Calculated properties

1. CrFe3S6 (R-3): DFT-PBEsol (remark: another spin order may be lower) net moment per formula unit 1.35 μB
2. Fe3Al2Si3O12 (Ia-3d): AM05 (remark: in its own antiferromagnetic order) net magnetic moment 0.00 μB per formula unit
3. LaEuZnTaO6 (Pc): DFT-r2SCAN (remark: the magnetic order is undecided) net moment per formula unit 7.0 μB
4. FeAuNi (I4mm): BLYP (remark: another spin order may be lower) total spin moment 3.37 μB per formula unit